Calculated properties

Q: What does r²SCAN give for Pd$_4$Pt$_5$Al$_4$ [No. 87]?
A: The energy above hull is 32 meV/atom, the cohesive energy is 5.36 eV/atom, the states at Fermi level is 0.35 per eV per atom, the unenhanced Sommerfeld coefficient is 10.7 mJ/(mol K²), the density is 13.2 g/cm³ and the formation energy with spin-orbit coupling is -0.786 eV/atom.

Q: What does r²SCAN give for Na$_2$Cu$_2$F$_5$ [No. 12]?
A: The energy above hull is 95 meV/atom, the cohesive energy is 3.76 eV/atom, the states at Fermi level is 0.13 per eV per atom, the unenhanced Sommerfeld coefficient is 2.79 mJ/(mol K²) and the density is 3.91 g/cm³.